r2SCAN+U shifted to the HSE06 gap predicts that ZnTi2(PO4)3 (R-3c, No. 167) has a long-wavelength limit of the optical refractive index n∞ of 2.80, an ε∞ of 7.84, a 589 nm refractive index of 1.76, a long-wavelength birefringence of 2.161, a birefringence Δn at 589 nm of 0.339 and an energy at which direct absorption first reaches 1 per micrometre of 0.47 eV.
r2SCAN meta-GGA predicts that K2Ba(SO4)2 (R-3m, No. 166) has a K 3p electron count per atom (filled states) of 6.0, a barycentre of the filled part of the K 3p band referenced to the valence band edge Ev of -11.05 eV, a Ba 5p electron count per atom (filled states) of 6.0, a barycentre of the filled part of the Ba 5p band referenced to the valence band edge Ev of -10.00 eV, a S 3p electron count per atom (filled states) of 1.2 and a barycentre of the filled part of the S 3p band referenced to the valence band edge Ev of -5.66 eV.
r2SCAN meta-GGA predicts that SrCaPtAu (Amm2, No. 38) has an unscreened Drude ħω_p of 4.14 eV, an unscreened plasma energy (minimum over polarisation directions) of 3.30 eV, an energy of the lowest plasmon mode of 1.23 eV, a width Δ(ħω) of the transparency band above the plasmon of 0.00 eV, an opaque-surface solar absorptance α_sol of 52 % and a visible light transmittance of a 10 nm film of 31 %.
r2SCAN+U predicts that ZnFeSi2O6 (C2/c) has a density of 4.01 g cm⁻³ and a formation energy ΔEcp relative to the most competing phases of 13 meV per atom.
r2SCAN+rVV10 shifted to the HSE06 gap predicts that C4H8N2O (P21/c) has a refractive index n at 14° from [100] (λ = 589 nm) of 1.54, a refractive index n for 589 nm light polarised at 11° to the c axis of 1.68 and an index of refraction along b at a wavelength of 589 nm of 1.71.
r2SCAN+rVV10 predicts that Rb4InBr5 (I4, No. 79) has a distance to the convex hull of 21 meV per atom, a cohesive energy (E_coh) of 3.06 eV/atom and a density of 3.65 g cm⁻³.
r2SCAN+U predicts that Y2FeCrO6 (P2_1/c, No. 14) has an elastic modulus c46 of -1.7 GPa.
r2SCAN+rVV10 gives La3PS6 (Cmc2_1, No. 36) a zz component of the P electric-field-gradient tensor in its principal axis system of -8.91 ×10²¹ V/m² and a (Vxx − Vyy)/Vzz at the P site of 0.13.
r2SCAN+rVV10 predicts that CsRb4KBi2 (P-6m2) has a theoretical Eg^SOC of 0.00 eV.
r2SCAN meta-GGA gives BaCu3Se3 (Pm-3n, No. 223) a mean Bader charge on barium atoms of 1.54 e, a mean Bader charge on copper atoms of 0.32 e and a mean Bader charge on selenium atoms of -0.83 e.
r2SCAN+U gives Li2CuF4 (P4_122, No. 91) a mean Bader charge on lithium atoms of 0.92 e, a mean Bader charge on copper atoms of 1.41 e and a mean Bader charge on fluorine atoms of -0.81 e.
r2SCAN meta-GGA predicts that Cr3Se2S2 (C2/m, No. 12) has a cell volume per atom of 18.4 Å^3/atom.
r2SCAN+rVV10 predicts that CrV2S6 (P2/c, No. 13) (T/K = 300) has an intragrain lattice thermal conductivity along a for a grain size of 100 nm of 1.9 W m-1 K-1, a κL along b in a single 100 nm grain of 5.2 W m-1 K-1 and a κL ∥ c (within one 100 nm grain) of 2.1 W m-1 K-1.
r2SCAN meta-GGA gives Ba2Sc2Sn2O (I4/mmm, No. 139) a position of the reflectivity dip of 620 nm and a R_min at the reflectivity dip of 35 %.
HSEsol gives TaNiGa (F-43m) a theoretical minimum direct energy gap of 0.420 eV.
r2SCAN + SOC predicts that conduction electrons in CaCu2Ge2 (I4/mmm, No. 139) (remark: The undoped crystal's own electrons and holes change the coefficient by 10 μV/K or more up to 10²¹ per cm³ at 300 K, up to 10²¹ at 600 K and up to 10²¹ at 900 K, and the second set's often at heavier doping and lower temperature too. Those values, of which some even have their sign reversed, hang on the overlap, and on giving electrons and holes the same relaxation time. r2SCAN can close a real gap) has a Seebeck coefficient α for a doping density of 1e+18/cm³ at 300 K of 2 μV/K, a Seebeck coefficient α for a doping density of 1e+19/cm³ at 300 K of 2 μV/K, a Seebeck coefficient α for a doping density of 1e+20/cm³ at 300 K of 2 μV/K and a Seebeck coefficient α for a doping density of 1e+21/cm³ at 300 K of 2 μV/K.
r2SCAN meta-GGA predicts that Ti6Fe5Co (Cmmm, No. 65) has a Drude plasma frequency of 3.47 eV, a vF,rms of 4.05 ×10⁵ m/s, a resistivity–mean free path product (ρλ) of 18.1 ×10⁻¹⁶ Ω m², a lowest Drude plasma frequency of 3.32 eV, a max. plasma freq. of 3.66 eV and a ρλ along the most favorable axis of 16.0 ×10⁻¹⁶ Ω m².
r2SCAN meta-GGA gives Pt3Zn7 (C2/m, No. 12) an average atomic basin volume of platinum from Bader analysis of 19.8 Å^3 and an average atomic basin volume of zinc from Bader analysis of 11.6 Å^3.
r2SCAN meta-GGA gives WCo2 (P6_3/mmc, No. 194) a magnetic moment on the tungsten atom of 0.14 Bohr magnetons.
DFT (PBEsol) gives NiGeO3 (R32, No. 155) a cell volume per atom of 9.5 Å^3/atom.
r2SCAN+rVV10 predicts that Co(SCN)2 (C2/m, No. 12) has a zz component of the N electric-field-gradient tensor in its principal axis system of -3.34 ×10²¹ V/m², a (Vxx − Vyy)/Vzz at the N site of 0.12, a magnitude of CQ(N) of 1.65 MHz, a highest NQR transition frequency for N of 1.29 MHz, a zz component of the S electric-field-gradient tensor in its principal axis system of 20.7 ×10²¹ V/m² and a (Vxx − Vyy)/Vzz at the S site of 0.03.
PET-MAD-S 1.6 (machine-learned potential) predicts that PdPt3Te4 (C2/m, No. 12) has a cell volume per atom of 21.9 Å^3/atom.
r2SCAN meta-GGA gives ThRuH3 (Cmcm, No. 63) an optical reflectivity R at 450 nm of 42 %, an optical reflectivity R at 550 nm of 41 %, an optical reflectivity R at 633 nm of 38 % and an optical reflectivity R at 650 nm of 37 %.
r2SCAN+rVV10 predicts that C18H26CuN4O4S2 (P-1, No. 2) has a NN N–H separation of 1.02 angstrom, a NN H–C separation of 1.08 angstrom, a C–C nearest-neighbor distance of 1.39 angstrom, a NN O–S separation of 1.46 angstrom, a NN N–C separation of 1.47 angstrom and a NN N–Cu separation of 1.99 angstrom.